Simulation summary

[DFT (r2SCAN)] H3Hf2Nb3 (P4/nmm): unit cell volume (Z = 2) = 209.6 Å³
[DFT (r2SCAN)] LuCmO3 (Cm): unit cell volume (30 atoms) = 423.6 Å³, volume per atom = 14.12 Å³
[DFT (r2SCAN)] MgCu2-type Ru2Th: unit cell volume (24 atoms) = 445.7 Å³
[HSE06+D3] Bi2S5Si (P-1): unit cell volume (Z = 2) = 382.4 Å³
[r2SCANh] AlIn3N4 (Cm): unit cell volume (16 atoms) = 224.8 Å³
[DFT (r2SCAN)] HgIn3Ir4 (P4/mmm): unit cell volume = 135.3 Å³, number of formula units Z = 1
[DFT (PBE)] Ir2SiB2 (I4/mmm): unit cell volume = 112.5 Å³, number of formula units Z = 2
[DFT (PBEsol)] InAl3BAs5 (R3m): unit cell volume (hexagonal axes, 30 atoms) = 660.8 Å³
[DFT (r2SCAN)] GaNiV (P6_3/mmc): unit cell volume (Z = 2) = 76.86 Å³, volume per atom = 12.81 Å³
[DFT (r2SCAN)] Al9MoNiTa (R3): unit cell volume (hexagonal axes, Z = 3) = 540.4 Å³
[DFT (r2SCAN)] BaH5La (I4_1md): unit cell volume (Z = 4) = 405.2 Å³
[PET-OMat-S (machine-learned potential)] Al2InP3 (P3m1): unit cell volume = 135.6 Å³, number of formula units Z = 1, volume per atom = 22.59 Å³
[MACE-MPA-0 (machine-learned potential)] BaSrAl4O8 (P-31m): unit cell volume = 196.8 Å³, number of atoms in the cell = 14
[DFT (r2SCAN)] GeHoSn (Cmcm): unit cell volume = 280.0 Å³, number of atoms in the cell = 12
[DFT (r2SCAN)] BaH2Si (Pnma): unit cell volume (16 atoms) = 297.4 Å³, volume per atom = 18.59 Å³
[WC] AuC2K (P4_2/mmc): unit cell volume (Z = 2) = 197.3 Å³, volume per atom = 24.67 Å³
[r2SCAN+rVV10] GaMn2Ni2 (I4/mmm): unit cell volume = 122.8 Å³, number of formula units Z = 2
[DFT (r2SCAN)] As2Cd3Ga2P2S4Si2 (P2): unit cell volume (15 atoms) = 340.9 Å³
[r2SCAN+rVV10] TlAu3O6 (C2/m): unit cell volume = 281.6 Å³, number of formula units Z = 2, volume per atom = 14.08 Å³
[PET-MAD-S 1.6 (machine-learned potential)] InO4V-V: unit cell volume (Z = 2) = 131.9 Å³, volume per atom = 10.99 Å³
[r2SCAN+rVV10] CdCs2K2P2 (R-3m): unit cell volume (hexagonal axes) = 836.6 Å³, number of formula units Z = 3
[DFT (r2SCAN)] F2GaH4Lu (I4/mmm): unit cell volume (16 atoms) = 230.4 Å³
[r2SCAN+rVV10] Al2MgS2Te2 (R-3m): unit cell volume (hexagonal axes, 21 atoms) = 547.5 Å³
[PET-OMat-S (machine-learned potential)] CFe4 (P-43m): unit cell volume = 55.55 Å³, number of formula units Z = 1
[DFT (r2SCAN)] ZrRuIrRh (Pmmm): unit cell volume = 61.36 Å³, number of atoms in the cell = 4
[DFT (r2SCAN)] Ag2Ir2O5 (Cmcm): unit cell volume (36 atoms) = 445.0 Å³
[DFT (PBEsol)] BrCaI3K2 (Cm): unit cell volume = 526.9 Å³, number of formula units Z = 2
[DFT (r2SCAN)] Ag4Rh3 (I4/mmm): unit cell volume = 220.1 Å³, number of formula units Z = 2, volume per atom = 15.72 Å³
[DFT (PBEsol)] Fe5Ta4Ti (P4/mmm): unit cell volume = 136.1 Å³, number of atoms in the cell = 10, volume per atom = 13.61 Å³
[DFT (r2SCAN)] Rh2V (Fmmm): unit cell volume (12 atoms) = 162.7 Å³
[DFT (PBEsol)] Ag2AlGaS2Te2 (C2): unit cell volume = 398.9 Å³, number of formula units Z = 2, volume per atom = 24.93 Å³
[r2SCAN+U] Fe4Mg3O24V6 (P-1): unit cell volume = 461.4 Å³, number of atoms in the cell = 37